PtSeO3 (P21/m)
functional: r2SCAN+rVV10
m_h* (9° from a*): 1.8 m₀
b-axis hole mass m_h,b: 1.9 m₀
valence-band hole effective mass at an angle of 9° to c: 3.2 m₀

BaHfN2 (I-42d)
functional: optB86b-vdW
formation enthalpy: -1.49 eV atom⁻¹

Mg(VO)4(PO4)4 (P1)
functional: r2SCAN+U
computed E_g^dir: 0.85 eV

CuRe2(NH3)4O8 (P-1)
functional: HSE
computed E_g^dir: 3.96 eV
computed band-gap energy (incl. SOC): 3.86 eV

MgZn3O4 (Pmn21), Mg 2p3/2 core level
functional: HSE
binding energy relative to the valence band maximum: 46.98 eV

full-Heusler Ti2FeAl (Fm-3m)
functional: GGA-PBEsol
modulus of rigidity: 39.2 GPa
Young's modulus E: 108 GPa

CaAg2HfF8 (Pmmm)
functional: r²SCAN
energy offset between the first and second valence bands: 0.00 eV

interface of ZnSTe (31.25% Te) with MgSTe (6.25% Te), strained to GaAs (001)
functional: HSE06 with spin–orbit coupling
conduction-band offset (MgS0.9375Te0.0625 minus ZnS0.6875Te0.3125): 0.430 eV
valence-band offset (ZnS0.6875Te0.3125 minus MgS0.9375Te0.0625): 1.167 eV
computed bandgap of ZnS0.6875Te0.3125: 2.033 eV
computed bandgap of MgS0.9375Te0.0625: 3.631 eV

BaZnSnS4 (Fdd2)
functional: r2SCAN+rVV10
bulk modulus B: 38 GPa

VAu3 (Pm-3m), on the lattice of VPt3
functional: HSE
remark: doubtful
G_Hill: 41.07 GPa
Hill Young's modulus E_H: 115.5 GPa
ν_H: 0.407
polycrystalline longitudinal sound velocity: 3.816 km/s
polycrystalline shear wave velocity: 1.514 km/s
Debye characteristic temperature from elastic data: 207.7 K

CuAg3In (P-1)
functional: r²SCAN
ρλ along the worst axis: 12.6 ×10⁻¹⁶ Ω m²

K2SiP2 (Ibam)
functional: r2SCAN+rVV10
principal EFG component V_zz at the P site: 6.17 ×10²¹ V/m²
asymmetry parameter of the electric field gradient at P: 0.91